DFT results

## Sr<sub>3</sub>Ga<sub>3</sub>Al<sub>8</sub> (Immm)
r2SCAN meta-GGA results
reflectance at 450 nm: 65 %
reflectance at 550 nm: 64 %
reflectance at 633 nm: 61 %
reflectance at 650 nm: 60 %

## ScWN3 (R3c), electrons
r²SCAN+SOC results
S (900 K, doping 1e+18 cm⁻³): -715 μV/K
S (900 K, doping 1e+19 cm⁻³): -517 μV/K
S (900 K, doping 1e+20 cm⁻³): -323 μV/K
S (900 K, doping 1e+21 cm⁻³): -156 μV/K

## AlGeAs (P3m1)
r2SCAN meta-GGA results
modulus of rigidity (G): 47 GPa
Young's modulus (Y): 116 GPa

## Ba6Bi6ICl29 (C2)
HSEsol results
calculated bandgap energy: 3.04 eV

## Ag<sub>1.083</sub>Cu<sub>1.917</sub>PSe<sub>4</sub> (Pmn2<sub>1</sub>), randomly substituted solid solution
HSE06 hybrid DFT results
band gap from the valence band maximum to the conduction band edge near k = (0, 0, 0.37): 1.34 eV

## Sc<sub>5</sub>SiTe<sub>4</sub> (I4/m)
r2SCAN meta-GGA results
elastic constant C<sub>11</sub>: 119 GPa
elastic constant C<sub>12</sub>: 34.7 GPa
elastic constant C<sub>13</sub>: 27.0 GPa
elastic constant C<sub>33</sub>: 164 GPa
elastic constant C<sub>44</sub>: 30.6 GPa
elastic constant C<sub>66</sub>: 33.6 GPa

## CaMg<sub>2</sub>Ni<sub>9</sub> (R-3m), neutral calcium vacancy, Ca-rich regime
r2SCAN meta-GGA results
formation energy without structural relaxation: 3.70 eV
ΔM<sub>tot</sub>: 2.2 μ_B

## ScCuIn (P6<sub>3</sub>/mmc)
BEEF-vdW results
N(E) within ~0.2 eV of E<sub>F</sub>: 0.794 states/eV per atom

## anatase-type tantalum oxynitride
r²SCAN+SOC results
S<sub>a</sub> (undoped, 900 K): -346 μV/K
Seebeck tensor component S<sub>cc</sub> at 900 K without doping: 333 μV/K

## MgTe<sub>0.0625</sub>S<sub>0.9375</sub>/Zn<sub>0.5</sub>Hg<sub>0.5</sub>S heterojunction grown on ZnSe(001)
HSE06+SOC results
ΔE<sub>c</sub> (Zn0.5Hg0.5S relative to MgTe0.0625S0.9375): -1.612 eV
ΔE<sub>v</sub> (MgTe0.0625S0.9375 relative to Zn0.5Hg0.5S): -0.438 eV
calculated E<sub>g</sub>(MgTe0.0625S0.9375): 3.630 eV
calculated E<sub>g</sub>(Zn0.5Hg0.5S): 1.580 eV

## MnGe<sub>2</sub>O<sub>6</sub> (P4<sub>2</sub>/mnm)
r²SCAN+U results
root-mean-square displacement of manganese along the c axis at 298 K: 0.044 angstrom
rms displacement of Mn perpendicular to c at 298 K: 0.049 angstrom
root-mean-square displacement of germanium along the c axis at 298 K: 0.045 angstrom
rms displacement of Ge perpendicular to c at 298 K: 0.052 angstrom
root-mean-square displacement of oxygen along the c axis at 298 K: 0.055 angstrom
rms displacement of O perpendicular to c at 298 K: 0.066 angstrom

## Sc<sub>5</sub>Te<sub>4</sub> (100) (I4/m), Te-terminated, with Sc beneath
r²SCAN+rVV10 results
local moment on the scandium atoms nearest the surface: 0.41 μ_B